First-principles data

Q: What does r²SCAN+rVV10 give for K2MnHfSe4 in P2/m?
A: The convex hull distance ΔE_hull is 22 meV/atom, the crystal binding energy relative to isolated atoms is 4.25 eV/atom, the mass density is 5.12 g/cm3 and the spin-orbit-corrected formation energy per atom is -1.401 eV/atom.

Task: estimate the r2SCAN result for K2LiNpS4 in P2/m.
Answer: convex hull distance ΔE_hull 82 meV/atom, crystal binding energy relative to isolated atoms 3.98 eV/atom, mass density 3.78 g/cm3 and spin-orbit-corrected formation energy per atom -1.556 eV/atom

Task: estimate the r²SCAN+U result for CaLa2VO6 in P21/c.
Answer: convex hull distance ΔE_hull 25 meV/atom and mass density 5.76 g/cm3

Task: estimate the r²SCAN+rVV10 result for CuTiPS5 in P-1.
Answer: convex hull distance ΔE_hull 0.0 meV/atom, crystal binding energy relative to isolated atoms 4.28 eV/atom and mass density 3.02 g/cm3